First-principles data

According to r²SCAN-L, Al1 In1 Si2 [#123] has a cell volume of 76.13 Å³ and a number of formula units Z of 1.
According to PBEsol+D3(BJ), As2 Au1 Cs4 Cu1 [#12] has a cell volume V (16 atoms) of 488.4 Å³.
According to SOGGA, C2 N1 Nb1 W2 [#38] has a volume of the unit cell (Z = 2) of 124.6 Å³ and a volume per atom of 10.38 Å³.
At the r²SCAN+D4 level, Bi1 Cl1 F8 [#13] shows a unit cell volume (20 atoms) of 313.0 Å³.